r²SCAN+rVV10 run on Cs3TmSc2Te6 in C2/m, monoclinic finished: density of states effective mass for electrons = 1.5 m₀, conduction band effective density of states N_c at 300 K = 4.4e+19 per cm³, energy separation to the next conduction band = 0.17 eV, hole eff. mass = 0.48 m₀, m_h* (DOS) = 1.0 m₀, 300 K effective density of valence-band states N_V = 2.5e+19 per cm³
r2SCAN run on ZnTi3N2 (10-10) in P63/mmc, hexagonal, terminated by 0.5 Zn (out of ZnTi) over Ti (out of TiN), N (out of TiN), Zn0.5Ti (out of ZnTi) and TiN finished: WF = 3.34 eV
r2SCAN run on Ni2InSn in Pmmn, orthorhombic finished: calculated VBM–CBM gap = 0.00 eV
r2SCAN run on La2Pd4Zn3Ge in P-4m2 finished: N_5d(E_F) of La in states/(eV·La atom) = 0.95, N_4f(E_F) of La in states/(eV·La atom) = 0.092, N_4d(E_F) of Pd in states/(eV·Pd atom) = 0.17, N_3d(E_F) of Zn in states/(eV·Zn atom) = 0.008, N_4s(E_F) of Ge in states/(eV·Ge atom) = 0.014, N_4p(E_F) of Ge in states/(eV·Ge atom) = 0.51
r2SCAN run on Fe2NiSi in I4/mmm finished: average QTAIM charge of Fe = 0.23 e, average QTAIM charge of Ni = -0.43 e, average QTAIM charge of Si = -0.02 e
r²SCAN+rVV10 run on hexagonal AlB2 (0001)/monoclinic Te2O5 (001) (remark: this method failed a lab check: work of separation) finished: separation work = 2.18 J/m^2
r²SCAN+U run on TlBe2MoF8 in R-3, rhombohedral finished: m_e* = 0.81 m₀
HSE06 run on GaAlNP in Cc (remark: doubtful) finished: directionally averaged hole effective mass (harmonic mean) = 0.478 m₀